Computed values

crystal, space group, system, theory, remark, result
rhombohedral AlGaInScSe6, R3, -, SevenNet-0+D3(BJ) (machine-learned potential), -, ΔHf -0.84 eV per atom
trigonal ScMnKF6, P-31c, -, r2SCAN+U shifted to the HSE06 gap, -, ordinary index no at 589 nm (E ⊥ c) 1.44; refractive index along the c axis at 589 nm 1.41
B2 ruthenium monosilicide, -, -, DFT (r2SCAN), -, electron-phonon coupling strength 0.15; percentage of the electron-phonon coupling constant λ from the three lowest branches 74 %; superconducting transition temperature 0.00 K; superconducting Tc from anisotropic theory 0.00 K; electronic heat capacity coefficient renormalised by electron-phonon coupling 0.61 mJ/(K² mol of formula units); electronic density of states N(EF) for both spin directions 0.11 per eV per atom
orthorhombic In4CuIrSr2, Amm2, -, DFT (r2SCAN), -, Sr 4d contribution to N(EF) in states per eV per Sr atom 0.39; Ir 5d contribution to N(EF) in states per eV per Ir atom 0.54; Cu 3d contribution to N(EF) in states per eV per Cu atom 0.069; In 5s contribution to N(EF) in states per eV per In atom 0.054; In 5p contribution to N(EF) in states per eV per In atom 0.43
tetragonal AcYNa2F8, I-4m2, -, hybrid DFT (HSE06), -, theoretical electronic band gap 8.75 eV
BaGe6N8, Imm2, -, DFT (r2SCAN), -, ΔHf -0.36 eV per atom
rhombohedral VCu3Te3Se, R3m, -, hybrid DFT (HSE06), -, ε∞ 8.27; refractive index 2.88; birefringence magnitude 0.123; reflectance in the transparent region below the gap 0.234; electronic polarizability 33.5 Å³ per formula unit
cubic InNi4Ca, F-43m, -, DFT (r2SCAN), -, unscreened Drude plasma frequency ħω_p 3.45 eV; ħω of the lowest plasmon 9.43 eV; negative of the ratio of the real to the imaginary part of the permittivity at 633 nm 0.91; total solar absorptance of an opaque surface 36 %; visible light transmittance of a 10 nm film 36 %; average interband ε₂ between 800 and 2500 nm 55
cubic VFe2Si, Fm-3m, -, DFT (r2SCAN), -, magnetic moment per atom 0.00 μ_B/atom
tetragonal PdCs2I2Br4, I4/mmm, p-type carriers, r2SCAN+SOC, "The undoped crystal's own electrons and holes change the coefficient by 10 μV/K or more up to 10¹⁹ per cm³ at 600 K and up to 10²⁰ at 900 K, and the second set's often at heavier doping and lower temperature too. Those values, of which some even have their sign reversed, hang on the gap, and on giving electrons and holes the same relaxation time. r2SCAN usually makes a gap too narrow. HSE06 gives these bands a gap of 1.02 eV", Seebeck coefficient S at T = 600 K and doping concentration 1e+18 cm⁻³ -249 μV K⁻¹; Seebeck coefficient S at T = 600 K and doping concentration 1e+19 cm⁻³ 380 μV K⁻¹; Seebeck coefficient S at T = 600 K and doping concentration 1e+20 cm⁻³ 259 μV K⁻¹; Seebeck coefficient S at T = 600 K and doping concentration 1e+21 cm⁻³ 102 μV K⁻¹
LaIn0.375Sc0.625O3, Pnma, random alloy, DFT (r2SCAN), -, mixing enthalpy ΔH_mix 1.1 meV atom⁻¹; ΔH_mix/[x(1 − x)] 0.024 eV per shared site; density 6.30 g/cm3; relative volume deviation from Vegard's law 0.0 %
orthorhombic Sc2CaSe4, Cmcm, -, DFT (r2SCAN), -, scandium 3d occupation number per atom 1.6; selenium 4p occupation number per atom 4.9; mean energy of the filled selenium 4p states measured from the valence band edge -2.38 eV
triclinic C32H28N10O4S2, P-1, -, r2SCAN+rVV10, -, E_above_hull 255 meV atom⁻¹; cohesive energy Ec 5.04 eV per atom; density 1.51 g/cm3
Pu2Rh2In, P4/mbm, -, DFT (r2SCAN), -, ΔHf -0.69 eV per atom
CuAu-I ordered GaInAs2, P-4m2, "Be-S pair (Be_Ga–S_As), chemically ordered alloy", hybrid DFT (HSE06), -, net spin magnetic moment ms at defect charge 0 0 Bohr magnetons
trigonal Pb2CaRa3O6, P-3m1, -, DFT (r2SCAN), -, basal-plane hole effective mass 2.1 m_e; hole effective mass along c 3.5 m_e
monoclinic Au3Pd4Cr2, C2/m, -, DFT (r2SCAN), -, absolute value of the spin moment μS at the Cr site (SOC included) 3.56 Bohr magnetons
Ca2AgSn3, Cm, -, DFT (r2SCAN), -, reflectance at 450 nm 59 %; reflectance at 550 nm 57 %; reflectance at 633 nm 57 %; reflectance at 650 nm 57 %
NbV4Mo3, Pmmm, -, DFT (r2SCAN), -, bulk modulus B 219 GPa
tetragonal NbMnBa2O6, I4/mmm, -, r2SCAN+SOC, -, magnetic anisotropy energy density 0.91 MJ/m³; MCA energy 0.76 meV per magnetic atom
monoclinic LaMn4O10B3, Cm, -, r2SCAN+U, -, mean atomic volume 11.4 Å³ per atom
RbAs2Cl8, C2/m, -, r2SCAN+rVV10 shifted to the HSE06 gap, -, absorption threshold for vertical transitions at α = 10 μm⁻¹ 1.64 eV; theoretical maximum power conversion efficiency of a 0.5 μm thick solar cell from direct absorption 21.4 %
cubic double perovskite OsCaBa2O6, -, -, DFT (r2SCAN), -, average Ba Bader charge 1.60 e; average Ca Bader charge 1.56 e; average Os Bader charge 2.56 e; average O Bader charge -1.22 e
triclinic PtPd7Fe4, P-1, -, DFT (r2SCAN), -, theoretical electronic band gap 0.00 eV